Calculated properties

r2SCAN+rVV10 predicts that K2ScPaTe4 (P2/m) has a field gradient Vzz (Sc) of -0.43 ×10²¹ V/m², a field gradient's asymmetry (Sc) of 0.10, a quadrupole coupling size (Sc) of 2.31 MHz and a highest NQR line (Sc) of 0.495 MHz.

r²SCAN gives a (110)-oriented surface of pyrite-type RuS$_{2}$ (terminated by S over Ru$_{2}$S$_{2}$, from the bulk band edges) a surface electron affinity of 4.77 eV.

r²SCAN predicts that Sr$_{2}$AgIn$_{8}$ (P4/mmm) has a reflectance (450 nm) of 76 %, a reflectance (550 nm) of 77 %, a reflectance (633 nm) of 79 % and a reflectance (650 nm) of 79 %.

r²SCAN predicts that SrPt2Zn2 (P4/nmm) has a unscreened plasma energy of free electrons of 4.07 eV, a least unscreened plasma energy over polarisations of 3.03 eV, a lowest plasmon of 10.95 eV, a plasmonic quality −ε1/ε2 at 633 nm of 0.42, a sunlight absorbed by an opaque piece of 38 % and a daylight through a 10 nm film of 28 %.

the study of a defect (r2SCAN, against HSE06's band edges, with one trapped carrier's self-interaction removed) gives an interstitial sodium atom in Ba$_{3}$Sc$_{4}$O$_{9}$ (R$\bar{3}$m) a defect's formation energy in mid-gap, under the growth that favours it of 1.61 eV and an interstitial's formation energy in mid-gap, from its element of 1.61 eV.

r²SCAN gives cubic GaN a band edge's slope at 300 K (conduction edge at a fixed lattice) of -0.15 meV/K, a band edge's zero point shift (conduction edge at a fixed lattice) of -79 meV and a band edge's shift at 300 K (conduction edge at a fixed lattice) of -104 meV.

r2SCAN+rVV10 gives La$_{3}$AuSnSe$_{7}$ (P6$_{3}$) a shear modulus of 28.8 GPa, a Young's modulus of 73.9 GPa, a Poisson ratio of 0.28, a density of 6.71 g/cm³, a hydrostatic bulk modulus of 57.0 GPa and a universal anisotropy index of 0.10.

r²SCAN gives CsMg$_{2}$Zn$_{2}$P$_{3}$ (Pmmm) a bulk over shear modulus of 1.49, a longitudinal sound speed of 4.43 km/s, a transverse sound speed of 2.64 km/s, a mean sound speed of 2.92 km/s, a Debye temperature of 305 K and a minimum lattice thermal conductivity of 0.66 W/(m K).

SevenNet-l3i5 (machine-learned potential) gives ZrRh$_{2}$Cu (Fm$\bar{3}$m) a lowest optical phonon at the zone centre (negative if imaginary) of 132.0 cm⁻¹.

HSE06+BSE predicts that LuYO$_{4}$ (Cm) (remark: doubtful) has a binding energy of the lowest direct exciton of 2.025 eV, an energy of the lowest bright exciton of 3.844 eV and a refractive index at 589 nm with excitons of 2.012.

r2SCAN with HSE06 band edges predicts that magnesium on the aluminum site in LiAlGe (F$\bar{4}$3m) has a transition level above valence band (0/-1) of 0.02 eV and a transition level below conduction band (0/-1) of 0.40 eV.

HSE06 predicts that BiTeI (P3m1) has a theoretical band gap of 1.70 eV. Experiment gives it an optical gap of 0.45 eV (295 K, indirect edge, includes participating phonon energy, absorption edge).